Simulation summary

Crystal & Space group & Functional & ρ [g/cm3] & Energy relative to competing phases [meV per atom] & Cohesive energy [eV per atom] & D(E$_{F}$) [per eV per atom] \\
\hline
orthorhombic K$_{2}$MgAu$_{9}$ & Pmm2, No. 25 & r2SCAN meta-GGA & 12.09 & 31 & 3.15 & 0.26 \\